Calculated properties

At the r2SCAN + SOC level, electrons in CsB9H14 (P-1) shows a Seebeck coefficient at 900 K (doping 1e+18 per cm³) of -750 μV/K, a Seebeck coefficient at 900 K (doping 1e+19 per cm³) of -552 μV/K, a Seebeck coefficient at 900 K (doping 1e+20 per cm³) of -353 μV/K and a Seebeck coefficient at 900 K (doping 1e+21 per cm³) of -148 μV/K.

According to r2SCAN + SOC, mobile electrons in As4 Ge1 Hg2 Si1 (I-4, #82) (remark: The undoped crystal's own electrons and holes change the coefficient by 10 μV/K or more up to 10¹⁸ per cm³ at 300 K, up to 10¹⁸ at 600 K and up to 10¹⁹ at 900 K, and the second set's often at heavier doping and lower temperature too. Those values hang on the gap, and on giving electrons and holes the same relaxation time. r2SCAN usually makes a gap too narrow) has a Seebeck coefficient at 900 K (doping 1e+18 per cm³) of -54 μV/K and a Seebeck coefficient at 900 K (doping 1e+19 per cm³) of -98 μV/K.

According to HSE06 + SOC, mobile electrons in langasite-type calcium tantalum gallium silicate has a Seebeck coefficient at 900 K (doping 1e+18 per cm³) of -649 μV/K, a Seebeck coefficient at 900 K (doping 1e+19 per cm³) of -452 μV/K, a Seebeck coefficient at 900 K (doping 1e+20 per cm³) of -260 μV/K and a Seebeck coefficient at 900 K (doping 1e+21 per cm³) of -93 μV/K.

At the HSE06 + SOC level, holes in AuAsTe (Pca21) shows a Seebeck coefficient at 900 K (doping 1e+18 per cm³) of 89 μV/K, a Seebeck coefficient at 900 K (doping 1e+19 per cm³) of 466 μV/K, a Seebeck coefficient at 900 K (doping 1e+20 per cm³) of 306 μV/K and a Seebeck coefficient at 900 K (doping 1e+21 per cm³) of 135 μV/K.

According to r2SCAN + SOC, positive charge carriers (holes) in Ag3 F3 Mo1 O3 (R3, #146) has a Seebeck coefficient at 900 K (doping 1e+18 per cm³) of 816 μV/K, a Seebeck coefficient at 900 K (doping 1e+19 per cm³) of 618 μV/K, a Seebeck coefficient at 900 K (doping 1e+20 per cm³) of 419 μV/K and a Seebeck coefficient at 900 K (doping 1e+21 per cm³) of 221 μV/K.

At the r2SCAN + SOC level, positive charge carriers (holes) in Ag1 Ga1 Mg2 Te4 (I-42m, #121) shows a Seebeck coefficient at 900 K (doping 1e+18 per cm³) of 669 μV/K, a Seebeck coefficient at 900 K (doping 1e+19 per cm³) of 471 μV/K, a Seebeck coefficient at 900 K (doping 1e+20 per cm³) of 279 μV/K and a Seebeck coefficient at 900 K (doping 1e+21 per cm³) of 112 μV/K.

At the HSE06 + SOC level, electrons in Cu2MgSe2 (R-3m) shows a Seebeck coefficient at 900 K (doping 1e+18 per cm³) of -366 μV/K, a Seebeck coefficient at 900 K (doping 1e+19 per cm³) of -182 μV/K and a Seebeck coefficient at 900 K (doping 1e+20 per cm³) of -63 μV/K.

According to HSE06 + SOC, electrons in Li2In2GeS6 (Cc) has a Seebeck coefficient at 900 K (doping 1e+18 per cm³) of -536 μV/K, a Seebeck coefficient at 900 K (doping 1e+19 per cm³) of -339 μV/K and a Seebeck coefficient at 900 K (doping 1e+20 per cm³) of -159 μV/K.

According to HSE06 + SOC, electrons in BiMgO3 (Pnma) has a Seebeck coefficient at 900 K (doping 1e+18 per cm³) of 10 μV/K, a Seebeck coefficient at 900 K (doping 1e+19 per cm³) of 9 μV/K, a Seebeck coefficient at 900 K (doping 1e+20 per cm³) of 7 μV/K and a Seebeck coefficient at 900 K (doping 1e+21 per cm³) of -15 μV/K.

At the HSE06 + SOC level, holes in AgCNH2S2 (I-42d) shows a Seebeck coefficient at 900 K (doping 1e+18 per cm³) of 808 μV/K, a Seebeck coefficient at 900 K (doping 1e+19 per cm³) of 610 μV/K, a Seebeck coefficient at 900 K (doping 1e+20 per cm³) of 412 μV/K and a Seebeck coefficient at 900 K (doping 1e+21 per cm³) of 212 μV/K.

According to r2SCAN + SOC, mobile electrons in B1 C3 Lu3 (Cmcm, #63) (remark: The undoped crystal's own electrons and holes change the coefficient by 10 μV/K or more up to 10²¹ per cm³ at 300 K, up to 10²¹ at 600 K and up to 10²¹ at 900 K, and the second set's often at heavier doping and lower temperature too. Those values hang on the overlap, and on giving electrons and holes the same relaxation time. r2SCAN can close a real gap) has a Seebeck coefficient at 900 K (doping 1e+18 per cm³) of -7 μV/K and a Seebeck coefficient at 900 K (doping 1e+19 per cm³) of -7 μV/K.

At the HSE06 + SOC level, mobile electrons in ordered Mg0.5Zn0.5Se (P3m1, #156) shows a Seebeck coefficient at 900 K (doping 1e+18 per cm³) of -408 μV/K, a Seebeck coefficient at 900 K (doping 1e+19 per cm³) of -218 μV/K and a Seebeck coefficient at 900 K (doping 1e+20 per cm³) of -76 μV/K.